Simulation summary

Crystal & Symmetry & Functional & Remark & Result \\
\hline
orthorhombic PtTaGe & Pnma, #62 & r2SCAN & - & volume of the conventional unit cell (Z = 4) 191.6 Å³ \\
tetragonal AlGaS2 & I4/mcm, #140 & LAK & - & volume of the conventional unit cell 363.8 Å³; number of formula units Z 4 \\
cubic barium hydride & Fm-3m, #225 & MACE-MPA-0+D3(BJ) (machine-learned potential) & - & volume of the conventional unit cell 243.6 Å³; number of formula units Z 4 \\
Li8Mg & R-3 & r2SCAN & - & volume of the conventional unit cell (hexagonal axes, Z = 3) 559.4 Å³; volume per atom 20.72 Å³ \\
ScPdCuSn & F-43m & PET-MAD-S 1.6 (machine-learned potential) & - & volume of the conventional unit cell 269.1 Å³; number of formula units Z 4; volume per atom 16.82 Å³ \\
monoclinic Ir3TeSe5 & Cm, #8 & PET-MAD-S 1.6 (machine-learned potential) & - & volume of the conventional unit cell (18 atoms) 369.9 Å³ \\
triclinic V8AlScK2Si15O46 & P1, #1 & r2SCAN+U+rVV10 & - & volume of the conventional unit cell 1249 Å³; number of atoms in the cell 73 \\
monoclinic Al4GaInN2P4 & Cm, #8 & PET-OMAD-S (machine-learned potential) & - & volume of the conventional unit cell 418.4 Å³; number of formula units Z 2 \\
rhombohedral BiInSe2 & R3m, #160 & mBEEF & - & volume of the conventional unit cell (hexagonal axes, Z = 3) 377.1 Å³ \\
Sn3S4Se2 & C2/m & rVV10 & - & volume of the conventional unit cell 448.1 Å³; number of atoms in the cell 18 \\
monoclinic RhU2Ge2 & C2/m, #12 & r2SCAN & - & volume of the conventional unit cell 421.4 Å³; number of atoms in the cell 20 \\
AgInGeS4 & I-4 & MS-B86bl & - & volume of the conventional unit cell 360.3 Å³; number of atoms in the cell 14 \\
tetragonal MnNiAc2O6 & P4/mmm, #123 & r2SCAN+U & - & volume of the conventional unit cell (10 atoms) 121.6 Å³ \\
tetragonal Ir2MoMg & P4/mmm, #123 & TM & - & volume of the conventional unit cell (4 atoms) 59.06 Å³ \\
tetragonal Ag2ScSi2 & I4/mmm, #139 & HISS & - & volume of the conventional unit cell (10 atoms) 173.9 Å³ \\
α-lithium nitride & - & PBE & - & volume of the conventional unit cell 44.20 Å³; number of formula units Z 1 \\
MnCr2O4 & I41md & PET-OMat-S (machine-learned potential) & doubtful & volume of the conventional unit cell (28 atoms) 318.8 Å³ \\
Ca2Pd2Ge & Fdd2 & r2SCAN & - & volume of the conventional unit cell 854.8 Å³; number of atoms in the cell 40 \\
rhombohedral Al3Ga2Y2As7 & R3m, #160 & r2SCANh & - & volume of the conventional unit cell (hexagonal axes, Z = 3) 1072 Å³ \\
RbMg2Se2Br & Pmc21 & r2SCANh & - & volume of the conventional unit cell (Z = 2) 363.7 Å³; volume per atom 30.31 Å³ \\
monoclinic CrW3Ta2N6 & C2/m, #12 & BEEF-vdW & - & volume of the conventional unit cell 244.9 Å³; number of formula units Z 2 \\
tetragonal Al2FeRe & P4/nmm, #129 & r2SCAN & - & volume of the conventional unit cell 104.7 Å³; number of formula units Z 2 \\
tetragonal Ga3Ir4Ge & P4/mmm, #123 & SevenNet-l3i5 (machine-learned potential) & - & volume of the conventional unit cell (Z = 1) 116.3 Å³ \\
triclinic NpAg5Cl12 & P-1, #2 & r2SCAN+rVV10 & - & volume of the conventional unit cell (18 atoms) 443.2 Å³ \\
CoAlSi & P21/m & AM05 & - & volume of the conventional unit cell (Z = 2) 79.72 Å³ \\
trigonal TaTiC2 & P-3m1, #164 & SevenNet-l3i5 (machine-learned potential) & - & volume of the conventional unit cell (Z = 3) 128.9 Å³ \\
rhombohedral Co9TiTa2 & R3m, #160 & LDA & - & volume of the conventional unit cell (hexagonal axes) 397.1 Å³; number of atoms in the cell 36 \\
tetragonal CuPdHfSi2 & I-4m2, #119 & PET-OMat-S (machine-learned potential) & - & volume of the conventional unit cell (Z = 2) 150.1 Å³; volume per atom 15.01 Å³ \\
orthorhombic MoWSeS3 & Pnma, #62 & r2SCAN & - & volume of the conventional unit cell (24 atoms) 475.2 Å³ \\
cubic tungsten & Im-3m, #229 & r2SCAN & - & volume of the conventional unit cell (2 atoms) 31.43 Å³ \\
monoclinic SnGa2Y3Ge & Cm, #8 & HSE06 & - & volume of the conventional unit cell 327.7 Å³; number of formula units Z 2 \\
tetragonal SnCo4Sc2Ge & P4/nmm, #129 & PBEsol & - & volume of the conventional unit cell 215.7 Å³; number of formula units Z 2 \\